Computed values

Ag$_2$Al$_2$SeTe$_3$ (C2, No. 5), V$_\text{Se}$ defect by r2SCAN+rVV10 with HSE06 band edges -> spectral width of the emission at T = 300 K (h⁺ capture, initial q = -1) 0.24 eV
K$_6$O$_7$Si$_2$ (P2$_1$/c, No. 14), Al$_\text{Si}$ defect by r2SCAN with HSE06 band edges (remark: further charges may be stable) -> emission linewidth at 300 K for electron capture by the 0 charge state 0.67 eV
KErO2 (R-3m), Er vacancy by r2SCAN with HSE06 band edges -> emission linewidth at 300 K for electron capture by the -2 charge state 0.62 eV
YAG (YAG), Mo$_\text{Al}$ defect, Wyckoff position 16a (0, 0, 0) by DD-RSH-CAM -> spectral width of the emission at T = 300 K (h⁺ capture, initial q = 0) 0.76 eV